DFT results

- orthorhombic Ti$_{5}$C$_{2}$N$_{3}$ (Immm, no. 71), +1.5% biaxial strain in the (001) plane: r2SCAN d$_{max}$ from Ti to its first coordination shell 2.175 Å, strain perpendicular to the (001) plane -0.723 %
- monoclinic TiRh$_{2}$Al$_{5}$ (Cm, no. 8), +0.8% uniaxial strain along [001]: r2SCAN d$_{max}$ from Ti to its first coordination shell 3.376 Å, mean ε$_{trans}$ -0.270 %
- TiMoAs2 (Pmc21), +1% uniaxial strain along [001]: r2SCAN d$_{max}$ from Ti to its first coordination shell 2.945 Å, mean ε$_{trans}$ -0.305 %